{"formula": "LuFePt", "sg": "Imma", "xc": "PBE", "cell volume (Z = 4) [Å³]": 204.6, "volume per atom [Å³]": 17.05}
{"formula": "LiMgZrAu", "sg": "F-43m", "xc": "PBEsol", "cell volume (Z = 4) [Å³]": 279.4, "volume per atom [Å³]": 17.46}